First-principles data

We ran r²SCAN on BaNd2Sc2O7 (P42/mnm, tetragonal) (for T = 600 K) and found that its force from third-order IFCs as % of that from second-order IFCs at classical thermal displacements is 19, its four-phonon scattering as a percentage of all scattering of heat-carrying phonons is 9 and its coherence contribution to lattice thermal conductivity in percent is 35.
We ran r²SCAN on Sr2LaPt9 (R-3m, rhombohedral) and found that its principal EFG component V_zz at the Sr site is -0.14 ×10²¹ V/m², its electric field gradient asymmetry η at the strontium nucleus is 0.00, its unsigned quadrupole coupling constant (QCC) of Sr is 1.02 MHz, its highest Sr NQR frequency is 0.169 MHz, its principal EFG component V_zz at the La site is 16.1 ×10²¹ V/m² and its electric field gradient asymmetry η at the lanthanum nucleus is 0.00.